At the r²SCAN+rVV10 level, rubidium lithium mercury telluride (RbLiHgTe2) in I-4m2 shows a unit cell volume of 315.5 Å³ and a number of atoms in the cell of 10.
At the DFT (r2SCAN) level, LaCuGa2Al intermetallic in I-4m2 shows a unit cell volume of 191.5 Å³, a number of formula units Z of 2 and a volume per atom of 19.15 Å³.
At the DFT-PBE level, Hg2SSe in R-3m shows a unit cell volume (hexagonal axes) of 276.4 Å³ and a number of formula units Z of 3.
According to DFT-PBEsol, Li2AuSn intermetallic in F-43m has a unit cell volume of 266.9 Å³, a number of atoms in the cell of 16 and a volume per atom of 16.68 Å³.